Calculated properties

## dicalcium stannide [Pnma, #62]
HSE results
theoretical E<sub>g</sub>: 0.4 eV
experiment: band gap = 0.9 eV (PbCl2 type)

## Sc4Mg3Ag3 [P21/m]
r²SCAN results
theoretical E<sub>g</sub>: 0.0 eV